Computed values

With r²SCAN+U, we obtain for Mo₃Cs₂O₁₀ (C2/c) a rigidity modulus of 8 GPa and a Young's modulus of elasticity of 22 GPa.
With r2SCAN, we obtain for Sn₃Y₅Se (P6₃/mcm) a rigidity modulus of 49.6 GPa, a Young's modulus of elasticity of 120 GPa, a Poisson ratio of 0.21, a mass per unit volume of 6.03 g/cc, a K of 69.0 GPa and a universal elastic anisotropy (A_U) of 0.17.
With r²SCAN+rVV10, we obtain for LiMgCdAlTe4 (I-4) a rigidity modulus of 14 GPa and a Young's modulus of elasticity of 37 GPa.
With r2SCAN, we obtain for Sr₄LiB₃N₆ (Im-3m) a rigidity modulus of 43 GPa and a Young's modulus of elasticity of 109 GPa.
Calculations on Cu₂Pt₆B (P-62m) with r2SCAN yield a rigidity modulus of 45 GPa and a Young's modulus of elasticity of 127 GPa.
With r2SCAN, we obtain for GaNi₂Mg (Fm-3m) a rigidity modulus of 45 GPa and a Young's modulus of elasticity of 121 GPa.
With r²SCAN+U, we obtain for NiMg₃O₄ (Pm-3m) a rigidity modulus of 129 GPa, a Young's modulus of elasticity of 310 GPa, a Poisson ratio of 0.20, a mass per unit volume of 4.38 g/cc, a K of 175 GPa and a universal elastic anisotropy (A_U) of 0.04.
Calculations on Cd₄Mg₇Ag₂I₁₈Br₆ (P312) with r²SCAN+rVV10 yield a rigidity modulus of 10 GPa and a Young's modulus of elasticity of 26 GPa.
Calculations on Sn₅Co₂La₄ (C2/m) with r2SCAN yield a rigidity modulus of 36.2 GPa, a Young's modulus of elasticity of 90.7 GPa, a Poisson ratio of 0.25, a mass per unit volume of 7.13 g/cc, a K of 59.7 GPa and a universal elastic anisotropy (A_U) of 0.49.
Calculations on CoMgSr₃O₆ (C2/c) with r²SCAN+U yield a rigidity modulus of 68.4 GPa, a Young's modulus of elasticity of 173 GPa, a Poisson ratio of 0.27, a mass per unit volume of 5.20 g/cc, a K of 124 GPa and a universal elastic anisotropy (A_U) of 0.40.
With r²SCAN+rVV10, we obtain for Ca₃SrSb₃ (P2₁3) a rigidity modulus of 19.6 GPa, a Young's modulus of elasticity of 50.7 GPa, a Poisson ratio of 0.29, a mass per unit volume of 4.35 g/cc, a K of 40.8 GPa and a universal elastic anisotropy (A_U) of 0.48.
With r2SCAN, we obtain for MgTaN2 (P63/mmc) a rigidity modulus of 167 GPa and a Young's modulus of elasticity of 408 GPa.
With r2SCAN, we obtain for Au₂SrBa₂ (P4/mbm) a rigidity modulus of 11.1 GPa, a Young's modulus of elasticity of 29.4 GPa, a Poisson ratio of 0.32, a mass per unit volume of 6.98 g/cc, a K of 27.1 GPa and a universal elastic anisotropy (A_U) of 0.31.
Calculations on Al₂Ta₃N (P4₁32) with r2SCAN yield a rigidity modulus of 133 GPa and a Young's modulus of elasticity of 333 GPa.
With r2SCAN, we obtain for Zr2Zn3In3 (Pmmm) a rigidity modulus of 62.8 GPa, a Young's modulus of elasticity of 155 GPa, a Poisson ratio of 0.24, a mass per unit volume of 7.87 g/cc, a K of 98.2 GPa and a universal elastic anisotropy (A_U) of 0.03.
Calculations on Nb₆SrK₂Cl₁₈ (R-3) with r2SCAN yield a rigidity modulus of 13.1 GPa, a Young's modulus of elasticity of 33.3 GPa, a Poisson ratio of 0.27, a mass per unit volume of 3.39 g/cc, a K of 23.6 GPa and a universal elastic anisotropy (A_U) of 0.77.